Computed values

triclinic dimagnesium diborate, O-site F, 2i site at (0.27, 0.72, 0.51), under the growth conditions most favorable for the defect by r²SCAN with HSE06 band edges -> formation energy for E_F in the middle of the band gap 1.03 eV
Zr2CoPdZn (P21/m, monoclinic) by r²SCAN -> 4d-projected local density of states at the Fermi level per eV per zirconium atom 0.74, 3d-projected local density of states at the Fermi level per eV per cobalt atom 0.45, 4d-projected local density of states at the Fermi level per eV per palladium atom 0.13, 3d-projected local density of states at the Fermi level per eV per zinc atom 0.008
K3NaFe2O8 (P-3m1, trigonal) by HSE06 -> ε_inf 2.83, optical refractive index 1.68, linear birefringence 0.006, sub-bandgap reflectance 0.065, electronic contribution to the polarizability 19.5 Å³ per formula unit
TiVCu4Al2 (P4/mmm, tetragonal) by r²SCAN -> ħω_p 2.34 eV, root-mean-square Fermi velocity 2.46 ×10⁵ m/s, electrical resistivity times electron MFP 23.5 ×10⁻¹⁶ Ω m², lowest Drude plasma frequency 2.30 eV, ω_p,max 2.41 eV, best-axis ρλ 22.3 ×10⁻¹⁶ Ω m²
CaIrAs (P213, cubic) by r²SCAN -> 400–700 nm absorption cross section per volume of a sphere in water in the small-particle limit 16 μm²/μm³, 700–1350 nm absorption cross section per volume of a sphere in water in the small-particle limit 6.2 μm²/μm³
P63/mmc PtSb(10-10)/Fm-3m Na2O(111) by r²SCAN+rVV10 (remark: this method failed a lab check: work of separation) -> work per unit area to separate the interface into two free surfaces 0.55 J m-2
Sc8Ge3SeS4 (R-3m, rhombohedral) by r²SCAN -> Re(ε) at 633 nm 6.1, imaginary part of the dielectric function at 633 nm 13
Fe3CrV4O16 (C2) by r²SCAN+U -> electron effective mass m_e* along the b direction 6.7 m₀, m_e* (14° from [10−1]) 6.7 m₀
monticellite (CaMgSiO4) (Pnma) by GW (G₀W₀@r²SCAN) -> calculated band-gap energy 8.02 eV
YTaCo2 (P4/mmm, tetragonal) by r²SCAN + SOC -> magnetocrystalline anisotropy constant 1.12 MJ/m³, E_MAE 0.23 meV per magnetic atom
Na5SiAs3 (P21/c, monoclinic) by r²SCAN shifted to the HSE06 gap -> calculated excess of the optical onset over the energy gap 0.12 eV, threshold energy for direct absorption of 10 per micrometer 2.26 eV, absorption coefficient at 589 nm from direct transitions 5.5 per μm, ideal solar conversion efficiency of a 0.5 micron thick PV cell without phonon-assisted absorption 26.5 %
VPt2S6 (P-3m1, trigonal), under 4 GPa by PBEsol+DMFT -> highest long-lived on-site d-electron moment in the paramagnetic (PM) phase 1.156 Bohr magnetons, max. d-shell μ_inst 2.041 Bohr magnetons, quasiparticle mass renormalisation 1.990
Cs2SnSe2S (C2/m, monoclinic), neutral S vacancy, in the sulfur-rich limit by r²SCAN+rVV10 -> formation enthalpy 1.92 eV
Ba2MnO3 (C2/c, monoclinic) by r²SCAN+U (on a learned potential's structures, which DFT didn't relax again where its forces were small, with any size correction from that potential's own relaxations) -> copper interstitial migration energy along the most favorable pathway 1.12 eV
Mo2Ru5SiB2 (P4/mbm, tetragonal) by r²SCAN -> resistivity × MFP, worst axis 27.2 ×10⁻¹⁶ Ω m²
K3Ce2EuO6 (C2/m, monoclinic) by r²SCAN+U -> local magnetic moment on Ce 0.71 Bohr magnetons, local magnetic moment on Eu 6.36 Bohr magnetons